Calculations on Ba₂SrUO₆ (space group #14) with DFT-HSE06 yield a magnetic moment of 0.00 μB per formula unit. With DFT-r2SCAN, we obtain for Ba₂OSe (space group #59) a total spin moment per formula unit of 0.00 μB. Calculations on Li₅Co₃Mn₂O₁₀ (space group #5) with DFT-r2SCAN yield a net magnetic moment of 0.00 μB/formula unit. Calculations on PtFe2 (space group P-3m1) with LAK (remark: another spin order may be lower) yield a total magnetic moment of 6.32 μB/formula unit. Calculations on Mn₂AlP (space group #4) with LAK (remark: another spin order may be lower) yield a total spin moment of 4.16 μB/formula unit. With DFT-r2SCAN, we obtain for V₃MoRh₆ (space group #11) a total spin moment per formula unit of 0.00 μB. With DFT (LDA), we obtain for CeCu₂Si₂ (space group #139) a total magnetic moment of 0.00 μB per formula unit. Calculations on YC₂ (space group #205) with DFT-r2SCAN yield a total spin moment of 0.00 μB per formula unit.